{"formula": "monoclinic Cd3Be2STe4", "sg": "#8", "xc": "r2SCAN meta-GGA", "cell volume V [Å³]": 552.6, "number of atoms in the cell": 20}